[DFT (r2SCAN)] Ni5CaGe3 (P4/mbm): single-crystal elastic constant C13 = 98.6 GPa, single-crystal elastic constant C33 = 196 GPa, single-crystal elastic constant C44 = 86.9 GPa, single-crystal elastic constant C66 = 39.4 GPa
[r²SCAN+rVV10] (NH4)2Zn(H2P2O7)2·2H2O (P-1): single-crystal elastic constant C45 = 1.6 GPa, single-crystal elastic constant C46 = 3.7 GPa, single-crystal elastic constant C56 = 2.7 GPa
[DFT (r2SCAN)] Sn2La4O (P21/m): single-crystal elastic constant C44 = 26.1 GPa, single-crystal elastic constant C55 = 23.3 GPa, single-crystal elastic constant C66 = 13.2 GPa, single-crystal elastic constant C15 = 19.2 GPa, single-crystal elastic constant C25 = -3.1 GPa, single-crystal elastic constant C35 = -7.2 GPa
[DFT (r2SCAN)] In2Ba2O5 (Pmm2): single-crystal elastic constant C11 = 196 GPa, single-crystal elastic constant C12 = 84.3 GPa, single-crystal elastic constant C13 = 74.6 GPa, single-crystal elastic constant C22 = 177 GPa, single-crystal elastic constant C23 = 76.4 GPa, single-crystal elastic constant C33 = 144 GPa
[DFT (r2SCAN)] Ga6MnLa2 (Fm-3m): single-crystal elastic constant C11 = 146 GPa, single-crystal elastic constant C12 = 32.0 GPa, single-crystal elastic constant C44 = 38.0 GPa
[r²SCAN+rVV10] C10H9BrClNO2 (P21): single-crystal elastic constant C44 = 7.2 GPa, single-crystal elastic constant C55 = 11.6 GPa, single-crystal elastic constant C66 = 6.8 GPa, single-crystal elastic constant C15 = 1.3 GPa, single-crystal elastic constant C25 = 2.0 GPa, single-crystal elastic constant C35 = -6.6 GPa
[DFT (r2SCAN)] FeErC2 (Amm2): single-crystal elastic constant C44 = 127 GPa, single-crystal elastic constant C55 = 78.3 GPa, single-crystal elastic constant C66 = 88.8 GPa
[DFT (r2SCAN)] Ir2Ca2Si (C2/c): single-crystal elastic constant C46 = 2.5 GPa
[DFT (r2SCAN)] Sn4PtIrSr2 (Amm2): single-crystal elastic constant C44 = 25.4 GPa, single-crystal elastic constant C55 = 25.0 GPa, single-crystal elastic constant C66 = 60.8 GPa
[DFT (r2SCAN)] BiFeSe (Pbca): single-crystal elastic constant C11 = 106 GPa, single-crystal elastic constant C12 = 40.5 GPa, single-crystal elastic constant C13 = 34.3 GPa, single-crystal elastic constant C22 = 112 GPa, single-crystal elastic constant C23 = 42.5 GPa, single-crystal elastic constant C33 = 86.0 GPa
[DFT (r2SCAN)] Pd6ScSb2 (C2/m): single-crystal elastic constant C11 = 174 GPa, single-crystal elastic constant C12 = 111 GPa, single-crystal elastic constant C13 = 125 GPa, single-crystal elastic constant C22 = 163 GPa, single-crystal elastic constant C23 = 130 GPa, single-crystal elastic constant C33 = 193 GPa
[DFT (r2SCAN)] InZn2Rh4Fe (P4/mmm): single-crystal elastic constant C11 = 321 GPa, single-crystal elastic constant C12 = 102 GPa, single-crystal elastic constant C13 = 157 GPa, single-crystal elastic constant C33 = 268 GPa, single-crystal elastic constant C44 = 111 GPa, single-crystal elastic constant C66 = 59.5 GPa
[DFT (r2SCAN)] Au2S (Pn-3m): single-crystal elastic constant C11 = 82.6 GPa, single-crystal elastic constant C12 = 75.9 GPa, single-crystal elastic constant C44 = 5.9 GPa
[r²SCAN+rVV10] SnSr5Se6 (C2/m): single-crystal elastic constant C46 = 13.8 GPa
[DFT (r2SCAN)] Hf3Lu4O12 (P-1): single-crystal elastic constant C24 = 9.0 GPa, single-crystal elastic constant C25 = -12.7 GPa, single-crystal elastic constant C26 = 1.8 GPa, single-crystal elastic constant C34 = 2.5 GPa, single-crystal elastic constant C35 = 22.0 GPa, single-crystal elastic constant C36 = -15.9 GPa
[DFT (r2SCAN)] Ni4Ca2Ge3As (P4mm): single-crystal elastic constant C11 = 181 GPa, single-crystal elastic constant C12 = 40.5 GPa, single-crystal elastic constant C13 = 71.6 GPa, single-crystal elastic constant C33 = 149 GPa, single-crystal elastic constant C44 = 48.3 GPa, single-crystal elastic constant C66 = 29.6 GPa
[DFT (r2SCAN)] Ag3OF (C2/m): single-crystal elastic constant C46 = 3.2 GPa
[DFT (r2SCAN)] Al4Pd2HfSc (Amm2): single-crystal elastic constant C44 = 58.9 GPa, single-crystal elastic constant C55 = 72.7 GPa, single-crystal elastic constant C66 = 107 GPa
[DFT (r2SCAN)] In2Nb13 (P-1): single-crystal elastic constant C11 = 223 GPa, single-crystal elastic constant C12 = 125 GPa, single-crystal elastic constant C13 = 133 GPa, single-crystal elastic constant C22 = 212 GPa, single-crystal elastic constant C23 = 140 GPa, single-crystal elastic constant C33 = 214 GPa
[r²SCAN+rVV10] TiBa3S5 (I4/mcm): single-crystal elastic constant C11 = 67.6 GPa, single-crystal elastic constant C12 = 24.6 GPa, single-crystal elastic constant C13 = 35.3 GPa, single-crystal elastic constant C33 = 79.3 GPa, single-crystal elastic constant C44 = 34.7 GPa, single-crystal elastic constant C66 = 27.5 GPa
[DFT (r2SCAN)] Nb5Ta (Cmmm): single-crystal elastic constant C11 = 220 GPa, single-crystal elastic constant C12 = 138 GPa, single-crystal elastic constant C13 = 178 GPa, single-crystal elastic constant C22 = 256 GPa, single-crystal elastic constant C23 = 145 GPa, single-crystal elastic constant C33 = 216 GPa
[r²SCAN+rVV10] Cu2Bi5Cs3S10 (Pnnm): single-crystal elastic constant C11 = 63.4 GPa, single-crystal elastic constant C12 = 18.9 GPa, single-crystal elastic constant C13 = 30.8 GPa, single-crystal elastic constant C22 = 48.3 GPa, single-crystal elastic constant C23 = 17.3 GPa, single-crystal elastic constant C33 = 84.1 GPa
[r²SCAN+rVV10] Fe4Cs7S8 (Cc): single-crystal elastic constant C46 = -1.1 GPa
[r²SCAN+rVV10] La5Si2As2 (Cmce): single-crystal elastic constant C44 = 28.3 GPa, single-crystal elastic constant C55 = 33.7 GPa, single-crystal elastic constant C66 = 13.7 GPa